{"formula": "LiGeO2F", "sg": "Pm", "xc": "the Bethe-Salpeter equation (on r²SCAN's bands)", "binding energy of the lowest singlet exciton by the Bethe-Salpeter equation [eV]": 0.487, "separation of the lowest singlet from the first that isn't dark [meV]": 487, "height of the lowest singlet exciton above the lowest triplet [meV]": 52.9}